r2SCAN run on Ag5Zn2 (C2/c, #15) finished: electric field gradient (EFG) Vzz at zinc nuclei = 0.73 ×10²¹ V/m², asymmetry parameter η of the Zn EFG tensor = 0.75, Zn quadrupolar coupling constant CQ (absolute value) = 2.14 MHz, highest zero-field quadrupole resonance frequency of the Zn nuclei = 0.591 MHz
r²SCAN+rVV10 run on PtTeSe (P3m1, #156) finished: interband contribution to ε2 at 0.5 eV = 13, interband contribution to ε2 at 0.75 eV = 25, interband contribution to ε2 at 1 eV = 42, interband contribution to ε2 at 1.25 eV = 41, interband contribution to ε2 at 1.5 eV = 28, interband contribution to ε2 at 2 eV = 27
HSE06 run on ScNb0.9Ta0.1O4 (P2/c), random alloy finished: calculated VBM–CBM gap = 5.16 eV
r²SCAN+rVV10 run on CuC4N2H4Cl2 (C2/m) finished: phonon cutoff frequency = 3230 cm^-1, mean phonon frequency = 936 cm^-1, first-moment Debye temperature = 1795 K, width of the widest forbidden frequency range between phonon bands = 1589 cm^-1, zero-point energy = 174.0 meV per atom, isochoric specific heat capacity (298 K) = 0.719 J g⁻¹ K⁻¹
r2SCAN run on Y4Cu3Au (Pmm2, #25) finished: interband contribution to ε2 at 3 eV = 6.0, interband contribution to ε2 at 5 eV = 4.7
r²SCAN+U run on Cu2NiGeO4 (P2/m, #10), T = 300 K finished: median free path of the heat carriers = 150 nm, thermal-conductivity-weighted median phonon group velocity = 3.8 km/s, median relaxation time τ of the heat carriers = 40 ps
r²SCAN+U run on Ba2Ti3O8 (C2/c, #15) finished: shear modulus G = 30 GPa, Young's modulus E = 81 GPa
r2SCAN run on Hf2FeCu3Al2 (P3m1, #156) finished: shear modulus G = 76.9 GPa, Young's modulus E = 195 GPa, transverse contraction ratio = 0.27, density = 9.10 g cm⁻³, bulk modulus (K) = 141 GPa, Ranganathan–Ostoja-Starzewski anisotropy index = 0.01
r2SCAN run on LaPuCd2As2O2 (P4mm) finished: separation of the two highest valence bands in the VBM spin channel = 0.68 eV
HSE06 run on AsSO5 (P-1, #2) finished: ion-clamped dielectric constant = 3.70, optical refractive index = 1.92, optical anisotropy Δn = 0.271, reflectance in the transparent region below the gap = 0.100, electronic polarizability αe = 9.67 Å³ per formula unit
HSE06 run on CsCaTiBr6 (C2, #5) finished: calculated lowest direct bandgap = 2.66 eV
r2SCAN run on Ag5Pd5Sn2 (Pmmm, #47), m/n superlattice, m = 1, n = 1 finished: ΔHf = -0.21 eV per atom
r²SCAN+rVV10 run on L21 Co2FeAl(100)/chalcopyrite CuAlTe2(001) (remark: this method failed a lab check: work of separation) finished: work per unit area to separate the interface into two free surfaces = 2.15 J/m^2
r²SCAN+U run on MgMn2(PO4)2 (P-1, #2), T = 300 K finished: median free path of the heat carriers = 26 nm, thermal-conductivity-weighted median phonon group velocity = 3.4 km/s, median relaxation time τ of the heat carriers = 6.7 ps
r²SCAN shifted to the HSE06 gap + spin-orbit coupling run on Rb4PbP2Se8 (Ibam, #72) finished: calculated offset of the absorption onset above the band gap = 0.15 eV, absorption threshold for vertical transitions at α = 10 μm⁻¹ = 3.13 eV, α at 589 nm (direct transitions only) = 0.00 per μm, photovoltaic efficiency limit of a 0.5 μm film from direct optical transitions = 12.4 %
HSE06 run on ZnMoO4 (P21/c) finished: cell parameter a = 6.016 Å, unit cell dimension b = 10.26 Å, lattice parameter c = 11.80 Å, density = 2.382 g cm⁻³, average distance from each atom to its closest neighbor = 1.777 Å, β angle of the conventional unit cell = 120.4 ° [experimental value: ZnMoO4 (P-1): density = 4.34 g/cm³]
r2SCAN run on InB3P3As (Cm, #8), -1% (001) biaxial strain finished: cell volume per atom = 15.3 Å^3/atom
r2SCAN run on MgCd2ZnO4 (R3m) finished: cell parameter a = 3.368 Å, lattice parameter c = 34.05 Å, density = 5.637 g cm⁻³, average distance from each atom to its closest neighbor = 2.039 Å
HSE06 run on Au4Ag3 (Immm, #71), (010) surface plane, 10.2 Å thick film finished: calculated VBM–CBM gap = 0.00 eV
r²SCAN with HSE06 band edges run on CaZn2As2 (P-3m1, #164), lithium atom occupying a zinc lattice site (Li_Zn), in the growth environment that most promotes this defect finished: defect formation enthalpy with the Fermi energy at midgap = -0.68 eV
r2SCAN run on Ta3NbRu3Co (Amm2, #38) finished: cell volume per atom = 15.4 Å^3/atom
r2SCAN run on Rh2Al (Cmcm, #63) finished: perceptual lightness L* = 83, CIELAB red-green coordinate a* = 2, b* = 5, chroma in the CIE L*a*b* colour space = 5
r2SCAN run on Ca2Ag2SiO5 (P-1, #2), without spin polarization finished: ΔHf = -2.35 eV per atom
r²SCAN+rVV10 with HSE06 band edges run on cubic YMg(100) on top of tetragonal BiOI(001) (remark: this method failed a lab check: a barrier's change between two metals on one substrate) finished: hole Schottky barrier = 1.67 eV